Computed values

Calculations on YCuAuIn (F-43m, cubic) with DFT-r2SCAN yield an interband ε2 (0.5 eV) of 16, an interband ε2 (0.75 eV) of 20, an interband ε2 (1 eV) of 31, an interband ε2 (1.25 eV) of 31, an interband ε2 (1.5 eV) of 35 and an interband ε2 (2 eV) of 23.
Calculations on Zr$_4$InSnN$_2$ (P-6m2, hexagonal) with DFT-r2SCAN yield an interband ε2 (0.5 eV) of 60, an interband ε2 (0.75 eV) of 44, an interband ε2 (1 eV) of 34, an interband ε2 (1.25 eV) of 23, an interband ε2 (1.5 eV) of 19 and an interband ε2 (2 eV) of 21.
Calculations on Sr2Ir2Si2B (C2/m) with DFT-r2SCAN yield an interband ε2 (3 eV) of 10 and an interband ε2 (5 eV) of 7.8.
Calculations on Zr3TiAl8 (R3m) with DFT-r2SCAN yield an interband ε2 (3 eV) of 17 and an interband ε2 (5 eV) of 13.
With DFT-r2SCAN, we obtain for CaRuIrB2 (I-4m2) an interband ε2 (3 eV) of 6.8 and an interband ε2 (5 eV) of 7.7.
With DFT-r2SCAN, we obtain for Mg$_2$PtAg (Pmmm, orthorhombic) an interband ε2 (3 eV) of 6.5 and an interband ε2 (5 eV) of 3.6.
Calculations on Zr$_4$C$_2$SbSe (P-6m2, hexagonal) with DFT-r2SCAN yield an interband ε2 (0.5 eV) of 45, an interband ε2 (0.75 eV) of 39, an interband ε2 (1 eV) of 31, an interband ε2 (1.25 eV) of 28, an interband ε2 (1.5 eV) of 24 and an interband ε2 (2 eV) of 15.
With DFT-r2SCAN, we obtain for Ca$_2$Ga$_3$Al$_2$ (C2/m, monoclinic) an interband ε2 (3 eV) of 18 and an interband ε2 (5 eV) of 5.4.
Calculations on L12 LaSn$_3$ with DFT-r2SCAN yield an interband ε2 (0.5 eV) of 77, an interband ε2 (0.75 eV) of 36, an interband ε2 (1 eV) of 44, an interband ε2 (1.25 eV) of 37, an interband ε2 (1.5 eV) of 29 and an interband ε2 (2 eV) of 23.
Calculations on SrNi$_5$Sn$_3$ (Cmcm, orthorhombic) with DFT-r2SCAN yield an interband ε2 (3 eV) of 8.0 and an interband ε2 (5 eV) of 6.9.
Calculations on Pd4PtZn3 (Pmmm) with DFT-r2SCAN yield an interband ε2 (0.5 eV) of 82, an interband ε2 (0.75 eV) of 39, an interband ε2 (1 eV) of 29, an interband ε2 (1.25 eV) of 26, an interband ε2 (1.5 eV) of 25 and an interband ε2 (2 eV) of 20.
Calculations on YZr$_2$Co$_3$ (P4/mmm, tetragonal) with DFT-r2SCAN yield an interband ε2 (0.5 eV) of 41, an interband ε2 (0.75 eV) of 24, an interband ε2 (1 eV) of 15, an interband ε2 (1.25 eV) of 12, an interband ε2 (1.5 eV) of 12 and an interband ε2 (2 eV) of 18.